Calculated properties

NaB6 (Pm-3m), wavelength: 1240, thickness: 10 by r2SCAN, from the optical spectrum => plasma energy of the free electrons 4.98 eV
Li3Y13O10N6 (R-3m) by r2SCAN, from the optical spectrum => plasma energy of the free electrons 3.14 eV
PbTe3 (P4/mmm) by r2SCAN+rVV10, from the optical spectrum => plasma energy of the free electrons 7.55 eV
Ca2YC6 (C2/m, #12) by r2SCAN, from the optical spectrum => plasma energy of the free electrons 3.06 eV
CdZnGa2 (P42/mnm, #136) by r2SCAN, from the optical spectrum => plasma energy of the free electrons 5.13 eV
Zr13Tc2 (I4/m, #87) by r2SCAN, from the optical spectrum => plasma energy of the free electrons 2.46 eV